DFT results

compound, symmetry, case, method, remark, result
BiScMoO6, P-31c, -, r²SCAN, -, slope of Eg versus pressure -39.8 meV/GPa; calculated band gap volume deformation potential 5.25 eV; calculated aV (lowest direct gap) 4.59 eV; bulk modulus (K) 132 GPa
Nd2NiGa12, P4/nbm, -, r²SCAN, -, "resistivity × MFP, worst axis 51.7 ×10⁻¹⁶ Ω m²"
GdSb5O12, R-3m, -, r2SCAN shifted to the HSE06 gap, -, refractive index in the long-wavelength limit 1.99; high-frequency dielectric constant 3.95; real part of the complex refractive index at 589 nm 2.03; long-wavelength birefringence 0.005; Δn at 589 nm 0.002; Abbe number Vd 32
InCa2, P-62m, fixed Sr2In cell, GGA-PBEsol, -, calculated Eg 0.00 eV
SnZn2Te4, P-42m, p-type conduction, r2SCAN + spin-orbit coupling, "The undoped crystal's own electrons and holes change the coefficient by 10 μV/K or more up to 10¹⁹ per cm³ at 300 K, up to 10²⁰ at 600 K and up to 10²⁰ at 900 K, and the second set's often at heavier doping and lower temperature too. Those values, of which some even have their sign reversed, hang on the gap, and on giving electrons and holes the same relaxation time. r2SCAN usually makes a gap too narrow. HSE06 gives these bands a gap of 0.19 eV", Seebeck coefficient S at T = 900 K and doping concentration 1e+18 cm⁻³ -53 μV/K; Seebeck coefficient S at T = 900 K and doping concentration 1e+19 cm⁻³ -33 μV/K; Seebeck coefficient S at T = 900 K and doping concentration 1e+20 cm⁻³ 126 μV/K; Seebeck coefficient S at T = 900 K and doping concentration 1e+21 cm⁻³ 115 μV/K
Pt2Mg3Ba, C2/m, -, r²SCAN, -, PDOS(EF) of barium 5d orbitals per eV per atom of Ba 0.45; PDOS(EF) of platinum 5d orbitals per eV per atom of Pt 0.14
C12H8N6O2S2, P-1, -, r2SCAN+rVV10 shifted to the HSE06 gap, -, "refractive index n at 20° from [100] (λ = 589 nm) 1.43; n (λ = 589 nm, E at 24° to b) 2.30; n(589 nm) at 33° from c 2.56"
Rh3FeMg2, P4/mmm, -, r²SCAN, -, net magnetization 0.00 μB per atom
Ca5SrS6, C2/m, -, r²SCAN, -, ΔE_hull 10 meV/atom; cohesive energy of the solid 4.95 eV atom⁻¹; density ρ 2.79 g cm⁻³
GaMg16La2, R3m, -, r²SCAN, -, bulk modulus B0 41 GPa
Cd2La3Sb3O14, R-3m, -, r²SCAN, -, principal EFG component Vzz at the La site 12.1 ×10²¹ V/m²; lanthanum electric field gradient (EFG) asymmetry parameter 0.90; La quadrupolar coupling constant CQ (absolute value) 60.5 MHz; highest nuclear quadrupole resonance frequency of lanthanum 11.8 MHz; principal EFG component Vzz at the Sb site -15.0 ×10²¹ V/m²; antimony electric field gradient (EFG) asymmetry parameter 0.04
monolayer GaGeTe stacked on monolayer MoSi2N4, -, -, r2SCAN+rVV10 with HSE06 band edges, -, conduction-band offset (GaGeTe minus MoSi2N4) -0.177 eV
Zn3Rh4Si, I4/mmm, -, r²SCAN, -, wavelength of the reflectance dip 610 nm; reflectivity at the bottom of the spectral dip 48 %
PuScNa2S4, P2/m, -, r2SCAN shifted to the HSE06 gap, -, refractive index at 589 nm nearly normal to the ab plane 2.24; RI at 589 nm (along b) 2.62; refractive index n at 3° from [100] (λ = 589 nm) 2.65
hexagonal InMnO3, P6_3cm, -, r2SCAN+U, -, mean vibrational wavenumber of the Mn sublattice 264 cm^-1; mean vibrational wavenumber of the In sublattice 165 cm^-1; mean vibrational wavenumber of the O sublattice 435 cm^-1
Cu2RbBr3, Cmcm, "S on the Br site (4-fold site), 1/12 substitution", r²SCAN, -, total spin moment ms of the cell 1 μB; largest single-site spin moment (m_max) 0.148 μB
C10H16Cu3N10Zn, P-1, -, r2SCAN+rVV10, -, second-order elastic constant C24 2.1 GPa; second-order elastic constant C25 0.0 GPa; second-order elastic constant C26 1.1 GPa; second-order elastic constant C34 2.4 GPa; second-order elastic constant C35 3.5 GPa; second-order elastic constant C36 -2.1 GPa
ZrAu2PtO5, Pm, -, r²SCAN, -, maximum magnetic moment on an individual atom 0.10 μB; magnetization 0.00 T; modulus of the electron spin polarization P(EF) 0.00 %; energetic preference for ferromagnetism over the lowest-lying alternative ordering 9 meV per magnetic atom
SrNi2Si2N, I4/mmm, -, r²SCAN, -, interband part of Im ε(ω) at a photon energy of 0.5 eV 35; interband part of Im ε(ω) at a photon energy of 0.75 eV 34; interband part of Im ε(ω) at a photon energy of 1 eV 38; interband part of Im ε(ω) at a photon energy of 1.25 eV 16; interband part of Im ε(ω) at a photon energy of 1.5 eV 8.3; interband part of Im ε(ω) at a photon energy of 2 eV 6.2
Ga2Fe3Mn4, P-1, -, r²SCAN, -, modulus of elasticity in shear 44.0 GPa; E-modulus 116 GPa; ν 0.31; density ρ 7.27 g cm⁻³; bulk modulus (K) 104 GPa; universal elastic anisotropy index 8.8
Ag3Se2, P-42_1m, -, r²SCAN, -, second-order elastic constant C11 74.4 GPa; second-order elastic constant C12 44.5 GPa; second-order elastic constant C13 56.5 GPa; second-order elastic constant C33 81.2 GPa; second-order elastic constant C44 9.1 GPa; second-order elastic constant C66 11.5 GPa
amorphous Ta51Ti49, -, -, r²SCAN, a learned potential made the glass; some cells are partly ordered, harmonic phonon specific heat at 100 K 0.146 J g⁻¹ K⁻¹; harmonic phonon specific heat at 150 K 0.178 J g⁻¹ K⁻¹; harmonic phonon specific heat at 200 K 0.192 J g⁻¹ K⁻¹; harmonic phonon specific heat at 250 K 0.200 J g⁻¹ K⁻¹; harmonic phonon specific heat at 300 K 0.205 J g⁻¹ K⁻¹; harmonic phonon specific heat at 400 K 0.209 J g⁻¹ K⁻¹
Cs5OBrCl2, Immm, -, r2SCAN+rVV10, -, formation energy per atom -1.85 eV atom⁻¹
GaRu6Ta5, Immm, -, r²SCAN, -, interband ε2 averaged over 800–2500 nm 30
Sn2AuPd3La2, P3m1, "(0001) facet, Au termination above La and, on the other side, Sn termination above Pd", r²SCAN, -, mean surface excess energy per unit area 0.99 J m-2; azimuthally averaged mean surface stress (tensile > 0) 1.0 N/m
CuLa3SiS7, P6_3, Mg on the La site, r2SCAN with HSE06 band edges, further charges may be stable, zero-phonon energy for electron capture at a centre of charge 0 2.06 eV; E_rel (e⁻ capture at q = 0) 0.37 eV; mean energy of the phonons coupled to electron capture by a center of charge 0 23 meV; lower bound on the Huang–Rhys factor S for electron capture in charge state 0 15.7; classical electron capture barrier for charge state 0 1.94 eV; emission maximum assuming radiative electron capture by a center of charge 0 1.69 eV
TaS2F, Imma, -, SevenNet-0 (machine-learned potential), -, lowest optical phonon frequency at Γ (imaginary shown as negative) -197.4 cm^-1
Bi2TeS2, R3m, p-type conduction, r2SCAN + spin-orbit coupling, "The undoped crystal's own electrons and holes change the coefficient by 10 μV/K or more up to 10¹⁸ per cm³ at 300 K, up to 10¹⁹ at 600 K and up to 10²⁰ at 900 K, and the second set's often at heavier doping and lower temperature too. Those values, of which some even have their sign reversed, hang on the gap, and on giving electrons and holes the same relaxation time. r2SCAN usually makes a gap too narrow. HSE06 gives these bands a gap of 0.31 eV", Seebeck coefficient S at T = 600 K and doping concentration 1e+19 cm⁻³ 247 μV/K; Seebeck coefficient S at T = 600 K and doping concentration 1e+20 cm⁻³ 247 μV/K; Seebeck coefficient S at T = 600 K and doping concentration 1e+21 cm⁻³ 112 μV/K
Fe4ZrCaSi4, P4/mmm, -, r²SCAN, -, magnetization 0.76 T; spin polarization of the density of states at the Fermi level 1 %
Au2Tl2P2Se6, C2/m, -, r2SCAN + spin-orbit coupling, "The undoped crystal's own electrons and holes change the coefficient by 10 μV/K or more up to 10¹⁸ per cm³ at 900 K, and the second set's often at heavier doping and lower temperature too. Those values hang on the gap, and on giving electrons and holes the same relaxation time. r2SCAN usually makes a gap too narrow. HSE06 gives these bands a gap of 1.55 eV", relaxation-time-normalized electrical conductivity of the undoped crystal at 600 K 0.00018 ×10¹⁸ per Ω m s; relaxation-time-normalized electrical conductivity of the undoped crystal at 900 K 0.012 ×10¹⁸ per Ω m s
YPd2In, P63/mmc, -, r²SCAN, -, modulus of elasticity in shear 34.5 GPa; E-modulus 93.5 GPa; ν 0.36; density ρ 8.56 g cm⁻³; bulk modulus (K) 109 GPa; universal elastic anisotropy index 0.04
GaRhY2, P2_1/m, -, r²SCAN, -, bulk modulus B0 80 GPa